DFT results

## BaPtAu$_{4}$ (Cmmm), at 4 GPa
LDA results
lowest optical phonon at the zone centre (negative if imaginary): 55.46 cm⁻¹

## Ag$_{2}$BeSnS$_{4}$ (I$\bar{4}$2m)
r²SCAN results
rms displacement at 298 K (S, c): 0.109 Å
rms displacement at 298 K (S, perpendicular to c): 0.112 Å

## Ag2V3PoS6 (P-62m)
HSE06 results
calculated band gap: 0.71 eV

## CrSnF$_{7}$ (P$\bar{1}$)
r2SCAN+U+rVV10 results
volume: 11.7 Å³ per atom

## BaCo(PO$_{4}$)F (P2$_{1}$2$_{1}$2$_{1}$)
r2SCAN+U results
elastic constant (C44): 44.6 GPa
elastic constant (C55): 44.9 GPa
elastic constant (C66): 33.5 GPa

## Y$_{3}$GaS$_{6}$ (Cmc2$_{1}$), free holes
HSE06 + spin-orbit coupling results
highest power factor over relaxation time (with a coefficient of at least 100 microvolt per K, 300 K): 9.6 ×10¹⁰ W/(m K² s)

## alluaudite-type NaMn$_{3}$(HPO$_{4}$)$_{2}$(PO$_{4}$)
r2SCAN+U results
energy above hull: 0.0 meV/atom
density: 3.45 g/cm³

## Sr$_{3}$P$_{4}$ (Fdd2)
r2SCAN and r2SCAN+rVV10 results
remark: signs depend on the cell's orientation
Pockels coefficient (r23): -1.14 pm/V
Pockels coefficient (r51): 1.07 pm/V
Pockels coefficient (r13): 0.65 pm/V
Pockels coefficient (r33): 0.37 pm/V
Pockels coefficient (r42): 0.07 pm/V

## MgHfPtCu (F$\bar{4}$3m)
r²SCAN results
reflectance (450 nm): 39 %
reflectance (550 nm): 33 %
reflectance (633 nm): 51 %
reflectance (650 nm): 55 %

## CuAlTe$_{2}$ (Pm)
rVV10 results
lowest optical phonon at the zone centre (negative if imaginary): 27.52 cm⁻¹

## NaSr$_{2}$BiO (P4/mmm)
r2SCAN+rVV10 results
electron effective mass: 0.20 electron masses

## Ga4SnSb2Te (I-42m)
PBEsol+D3(BJ) results
formation energy: -0.08 eV per atom